Calculated properties

Cd<sub>2</sub>MnBr<sub>6</sub> [#162]; r2SCAN+U+rVV10; unit cell volume (9 atoms): 253.3 Å³
Ti<sub>2</sub>NbO<sub>5</sub> [#5]; r2SCAN+U; volume of the unit cell: 365.1 Å³; number of atoms in the cell: 32
MoCr<sub>4</sub>In [#216]; r²SCAN; cell volume V (24 atoms): 321.8 Å³
Li<sub>6</sub>Mg<sub>2</sub>ZnSi<sub>3</sub>Te<sub>12</sub> [#82]; r²SCAN; unit cell volume (48 atoms): 1457 Å³; volume per atom: 30.36 Å³
Cs<sub>3</sub>PaU<sub>2</sub>Se<sub>6</sub> [#12]; r2SCAN+rVV10; unit cell volume: 793.0 Å³; number of formula units Z: 2; volume per atom: 33.04 Å³
ScPb<sub>2</sub>NbO<sub>6</sub> [#25]; PBE; conventional cell volume: 144.2 Å³; number of atoms in the cell: 10; volume per atom: 14.42 Å³
Sn4NO [I41md]; PBEsol; unit cell volume (24 atoms): 520.7 Å³; volume per atom: 21.70 Å³
Cu<sub>2</sub>NiPt [#123]; EAM (force field); volume of the unit cell: 46.77 Å³; number of atoms in the cell: 4
copper gallium sulfide [#194]; SevenNet-l3i5 (machine-learned potential); conventional cell volume: 159.1 Å³; number of atoms in the cell: 8
Zr<sub>2</sub>AuZn [#139]; HSE12; unit cell volume: 152.5 Å³; number of atoms in the cell: 8
NbPt2Zn3 [P4/mmm]; AM05; conventional cell volume (Z = 1): 86.82 Å³
Co<sub>3</sub>NiAl<sub>8</sub> [#221]; HSE06; unit cell volume (12 atoms): 176.1 Å³
Nb<sub>3</sub>B<sub>2</sub> [#127]; PBEsol; volume of the unit cell (Z = 2): 124.3 Å³
Li<sub>2</sub>TiTa [#25]; PBE; unit cell volume: 69.35 Å³; number of formula units Z: 1
Dy<sub>2</sub>Pd<sub>2</sub>O<sub>7</sub> [#227]; r²SCAN; unit-cell volume (88 atoms): 1040 Å³; volume per atom: 11.82 Å³
K2MoO2S2 [C2/c]; SevenNet-l3i5 (machine-learned potential); unit cell volume (Z = 4): 697.1 Å³
ScAg2Mg [Fm-3m]; PET-MAD-S 1.6 (machine-learned potential); cell volume: 305.0 Å³; number of formula units Z: 4
NdNi3Ga2 [No. 189]; PBE; volume of the unit cell (Z = 3): 282.1 Å³
CdZn3O4 [P21]; r2SCAN+rVV10; unit-cell volume: 202.7 Å³; number of formula units Z: 2
V2Au3P3 [P-62m]; r2SCAN+rVV10; cell volume V: 125.1 Å³; number of formula units Z: 1
molybdenum trifluoride [#167]; r²SCAN; cell volume (hexagonal axes, Z = 6): 340.6 Å³
Ba<sub>2</sub>HfZrO<sub>6</sub> [#123]; PBE; cell volume: 150.2 Å³; number of formula units Z: 1
Y2CoCu3Ga4 [P-4m2]; r²SCAN; unit cell volume (10 atoms): 166.9 Å³
InAl<sub>2</sub>Sb<sub>3</sub> [#156]; LDA; unit-cell volume (Z = 1): 179.3 Å³; volume per atom: 29.88 Å³
InGa2P2As [Imm2]; GFN1-xTB (tight binding); cell volume: 284.9 Å³; number of formula units Z: 2
Al2Ga2TeSSe4 [Pm]; PBEsol+D3(BJ); unit-cell volume: 220.7 Å³; number of formula units Z: 1
Li<sub>2</sub>SnGeTe<sub>4</sub> [#8]; PBEsol; cell volume (16 atoms): 464.0 Å³
InGaO<sub>3</sub> [#36]; PBEsol+D3(BJ) (remark: doubtful: it relaxed to a cell whose proportions differ from the given one's by over 8%); volume of the unit cell (Z = 4): 237.4 Å³
half-Heusler NaCdAs; rSCAN; volume of the conventional unit cell: 281.0 Å³; number of atoms in the cell: 12; volume per atom: 23.42 Å³
MgAg<sub>2</sub>SiS<sub>4</sub> [#121]; MACE-MPA-0+D3(BJ) (machine-learned potential); conventional cell volume: 342.1 Å³; number of atoms in the cell: 16; volume per atom: 21.38 Å³
zincblende germanium carbide [#216]; r²SCAN; cell volume (Z = 4): 95.60 Å³
ScIn<sub>2</sub>AlN<sub>4</sub> [#139]; PBEsol; volume of the unit cell (16 atoms): 180.4 Å³